Computed values

When Mg1 Nd1 O6 Sr1 Ta1 (space group Pc) is calculated with r²SCAN, the static relative permittivity εr screening a point charge is 20.1.